* HfSc5P6 [C2/m, monoclinic]: r2SCAN reflectance (450 nm) 40 %, reflectance (550 nm) 42 %, reflectance (633 nm) 40 %, reflectance (650 nm) 39 %
* 1T-HfSe2, ultrathin sheet, 4-layer slab: LDA hole mass (harmonic mean over directions) 0.161 m_e
* K2PdBr4 [P4/mmm]: r2SCAN + spin-orbit coupling (remark: The undoped crystal's own electrons and holes change the coefficient by 10 μV/K or more up to 10¹⁸ per cm³ at 900 K, and the second set's often at heavier doping and lower temperature too. Those values hang on the gap, and on giving electrons and holes the same relaxation time. r2SCAN usually makes a gap too narrow. HSE06 gives these bands a gap of 2.42 eV) undoped conductivity over relaxation time (900 K) 0.0051 ×10¹⁸ per Ω m s
* ScTeO3F [Pnna, orthorhombic]: r2SCAN electron mass (along c) 0.81 m_e, electron mass (along a) 1.1 m_e, electron mass (along b) 14 m_e
* ZnAg2GeTe4 [I-4, tetragonal], free carriers (electrons): HSE06 + spin-orbit coupling Seebeck coefficient at 900 K (doping 1e+18 per cm³) -415 μV/K, Seebeck coefficient at 900 K (doping 1e+19 per cm³) -373 μV/K, Seebeck coefficient at 900 K (doping 1e+20 per cm³) -197 μV/K, Seebeck coefficient at 900 K (doping 1e+21 per cm³) -75 μV/K
* Al3CuNi6 [P2_1/m, monoclinic]: r2SCAN mean Bader basin volume (Ni) 14.1 Å³, mean Bader basin volume (Cu) 11.4 Å³, mean Bader basin volume (Al) 5.5 Å³
* GaNiPtZr [P-6m2, hexagonal]: PBEsol lowest optical phonon at the zone centre (negative if imaginary) 77.56 cm⁻¹, resistivity from phonons at 300 K (in the basal plane) 22.31 μΩ cm, resistivity from phonons at 300 K (along c) 40.47 μΩ cm, electron-phonon coupling constant λ 0.411, electrons' mean free path at 300 K 5.176 nm
* TiRhCuSi2 [I-4m2], on the lattice of ZrRhCuSi2: r2SCAN resistivity at 300 K 50.6 μΩ cm
* C15H8F2O [Pmn2_1, orthorhombic]: r2SCAN+rVV10 mean Bader charge (C) 0.13 e, mean Bader charge (H) 0.09 e, mean Bader charge (O) -1.25 e, mean Bader charge (F) -0.69 e
* TiLiKS3 [C2/c, monoclinic]: r2SCAN electron density of states mass 3.1 m_e, effective density of conduction states at 300 K 1.4e+20 per cm³, distance to the next conduction band 0.50 eV, hole mass 0.69 m_e, hole density of states mass 0.75 m_e, effective density of valence states at 300 K 1.6e+19 per cm³
* β-AlCaNaF6, free carriers (electrons): HSE06 + spin-orbit coupling Seebeck coefficient at 300 K (doping 1e+18 per cm³) -422 μV/K, Seebeck coefficient at 300 K (doping 1e+19 per cm³) -230 μV/K, Seebeck coefficient at 300 K (doping 1e+20 per cm³) -78 μV/K
* BiSr2NaS4 [Imma, orthorhombic]: r2SCAN+rVV10 field gradient Vzz (Na) -0.149 ×10²¹ V/m², field gradient's asymmetry (Na) 0.83, quadrupole coupling size (Na) 0.376 MHz, highest NQR line (Na) 0.208 MHz, field gradient Vzz (Bi) -21.0 ×10²¹ V/m², field gradient's asymmetry (Bi) 0.11
* NH4BeF3 [P2_1/c, monoclinic], free carriers (electrons): HSE06 + spin-orbit coupling highest power factor over relaxation time (300 K) 3.3 ×10¹⁰ W/(m K² s), highest power factor over relaxation time (600 K) 9.5 ×10¹⁰ W/(m K² s), highest power factor over relaxation time (900 K) 17 ×10¹⁰ W/(m K² s)
* GaPdNiLa [R3m, rhombohedral]: r2SCAN mean Bader basin volume (La) 22.6 Å³, mean Bader basin volume (Ni) 16.9 Å³, mean Bader basin volume (Pd) 21.6 Å³, mean Bader basin volume (Ga) 17.0 Å³
* GaAsSb (Sb fraction 0.75)/AlAs heterostructure on AlAs0.77Sb0.23(110): HSE06 + spin-orbit coupling electron barrier from the first layer into the second 0.0697 eV, hole barrier from the first layer into the second 1.37 eV, calculated first layer's gap 0.465 eV, calculated second layer's gap 1.90 eV
* Pd3Te2 [Cmcm]: r2SCAN wavelength (dip in reflectance) 410 nm, reflectance (dip in reflectance) 38 %
* CuMgAs [P3m1, trigonal], (11-20) face, 4.1 Å thick film: PBEsol surface electron affinity 4.09 eV
* Ca2LaTaN4 [Pmn21]: r2SCAN hydrostatic bulk modulus 83.3 GPa
* CeCaBr6 [C2/m, monoclinic]: r2SCAN+rVV10 shifted to the HSE06 gap calculated onset above band gap 0.20 eV, onset of direct absorption at 10 per μm 2.65 eV, direct absorption at 589 nm 0.00 per μm, efficiency of an ideal solar cell 0.5 μm thick by direct absorption 11.3 %
* ZnNiSc [Pnma, orthorhombic]: r2SCAN+rVV10 bulk modulus 117 GPa
* Er6Ni2Ga [Immm]: r2SCAN bulk modulus 66 GPa
* Co2Ta3Hf [Fmm2, orthorhombic]: r2SCAN elastic constant (C11) 336 GPa, elastic constant (C12) 133 GPa, elastic constant (C13) 140 GPa, elastic constant (C22) 294 GPa, elastic constant (C23) 210 GPa, elastic constant (C33) 297 GPa
* LiMgAl2SbTe3 [Cm]: the study of doping limits (r2SCAN+rVV10, against HSE06's band edges) p-type doping limit above the valence-band top 0.87 eV, n-type doping limit below the conduction-band bottom 0.46 eV, lower doping limit 0.46 eV
* Au6RhMn2 [C2/m, monoclinic]: r2SCAN states at Fermi level with spin-orbit coupling 0.30 per eV per atom
* Sn4In2Pd5Ni [Immm, orthorhombic]: r2SCAN volume 19.9 Å³ per atom
* TiSbS4 [C2/m]: r2SCAN+rVV10 band centre from the Fermi level (filled shells, S 3p) -3.00 eV
* Dy5Mo2O12 [C2]: r2SCAN+U Neel temperature without 4f moments 3.7 K, mean field temperature without 4f moments 12 K, Curie Weiss temperature without 4f moments -11 K, magnon bandwidth 7.0 meV, fastest magnon speed 5.1 km/s, slowest magnon speed 0.25 km/s
* hexagonal GaS: HSE06+D3 calculated band gap 2.18 eV [observed: band gap 2.5 eV]
* Ti [P6/mmm, hexagonal], [11-20]–[1-100] shear strain: +3.6%: r2SCAN mean distance to the nearest neighbour 2.668 Å, shortest distance from Ti to its first shell of neighbours 2.590 Å, longest distance from Ti to its first shell of neighbours 3.027 Å
* Dy2VO5 [P21/c]: r2SCAN+U mean Bader basin volume (Dy) 13.3 Å³, mean Bader basin volume (V) 8.8 Å³, mean Bader basin volume (O) 14.4 Å³
* ScSeO4H [P-1, triclinic]: r2SCAN mean Bader basin volume (Sc) 8.5 Å³, mean Bader basin volume (H) 2.0 Å³, mean Bader basin volume (Se) 17.3 Å³, mean Bader basin volume (O) 15.1 Å³
* AgBaTeF [P4/nmm, tetragonal], free carriers (electrons): HSE06 + spin-orbit coupling highest power factor over relaxation time (300 K) 2.9 ×10¹⁰ W/(m K² s), highest power factor over relaxation time (600 K) 12 ×10¹⁰ W/(m K² s), highest power factor over relaxation time (900 K) 30 ×10¹⁰ W/(m K² s)